- TiMoCo2 in Fm-3m: revPBE volume of the unit cell (16 atoms) 218.9 Å³
- SrCa4(PO4)3F in P21/m: DFT-r2SCAN volume of the conventional unit cell 536.8 Å³, number of atoms in the cell 42
- Cd16Zn16Se31S in Imm2: HSEsol unit cell volume (Z = 2) 3187 Å³, volume per atom 24.90 Å³
- CaCu5-type LaNi5 in P6/mmm: DFT-r2SCAN unit cell volume 83.82 Å³, number of atoms in the cell 6
- Sc2Au3Ga5 in Cmc21: DFT-r2SCAN unit cell volume 714.4 Å³, number of formula units Z 4, volume per atom 17.86 Å³
- Ba3In2O6 in I4/mmm: DFT-r2SCAN unit cell volume 382.4 Å³, number of atoms in the cell 22
- Ca2Zr2PbGeO10 in P1: DFT (LDA) conventional cell volume (Z = 1) 209.6 Å³, volume per atom 13.10 Å³
- Ta4NbC5 in P-3m1: DFT-r2SCAN unit cell volume 222.6 Å³, number of formula units Z 2, volume per atom 11.13 Å³